PBEsol run on Cu2B2STe2Se (C2) finished: lowest zone-centre optic mode frequency (negative when imaginary) = 54.41 1/cm